{"compound": "CaSr₂BaSb₂O", "space_group": "I4mm", "method": "DFT (r2SCAN)", "cell volume V [Å³]": 438.9, "number of atoms in the cell": 14}
{"compound": "MoW₃N₄", "space_group": "Pmn2₁", "method": "PET-OMat-S (machine-learned potential)", "cell volume V (16 atoms) [Å³]": 164.9, "volume per atom [Å³]": 10.31}
{"compound": "trigonal Y₂O₂S", "method": "DFT (r2SCAN)", "cell volume V [Å³]": 82.20, "number of formula units Z": 1, "volume per atom [Å³]": 16.44}
{"compound": "Zr4N2O5", "space_group": "I4cm", "method": "DFT (r2SCAN)", "cell volume V (88 atoms) [Å³]": 1052, "volume per atom [Å³]": 11.95}
{"compound": "Heusler Ni₂FeSi", "space_group": "Fm3̄m", "method": "DFT (PBEsol)", "cell volume V [Å³]": 173.4, "number of formula units Z": 4}
{"compound": "Sn₂Mg₂Se₃Te", "space_group": "Cm", "method": "r2SCAN+SOC", "cell volume V [Å³]": 413.4, "number of formula units Z": 2}
{"compound": "NaYIn2Cl6", "space_group": "R3", "method": "DFT (r2SCAN)", "cell volume V (hexagonal axes) [Å³]": 887.9, "number of formula units Z": 3}
{"compound": "W₂Sr₃O₇", "space_group": "I4/mmm", "method": "DFT (r2SCAN)", "cell volume V (Z = 2) [Å³]": 326.2}
{"compound": "InLiAs", "space_group": "P3̄m1", "method": "hybrid DFT (HSE06)", "cell volume V [Å³]": 136.4, "number of atoms in the cell": 6, "volume per atom [Å³]": 22.74}
{"compound": "antifluorite Li₂Se", "space_group": "Fm3̄m", "method": "MACE-MPA-0 (a learned potential that was trained on PBE), at its own relaxed structure and not DFT's", "cell volume V (12 atoms) [Å³]": 221.3}
{"compound": "marcasite LiO₂", "method": "r2SCAN+rVV10", "cell volume V (Z = 2) [Å³]": 52.80}
{"compound": "Nb₂TaSi₅Ge", "space_group": "P1", "method": "DFT (r2SCAN)", "cell volume V [Å³]": 132.9, "number of formula units Z": 1, "volume per atom [Å³]": 14.77}
{"compound": "CuCd₂P₂O₈", "space_group": "P1̄", "method": "hybrid DFT (HSE06)", "cell volume V (13 atoms) [Å³]": 166.9}
{"compound": "Sn₂CoNiSr", "space_group": "P4/nmm", "method": "DFT (r2SCAN)", "cell volume V (Z = 2) [Å³]": 206.3}
{"compound": "CsRbMgI4", "space_group": "Cmcm", "method": "hybrid DFT (HSE06)", "cell volume V [Å³]": 1285, "number of atoms in the cell": 28}
{"compound": "Cs2Cu2CrTe4", "space_group": "C2/m", "method": "DFT (PBEsol)", "cell volume V (18 atoms) [Å³]": 518.0}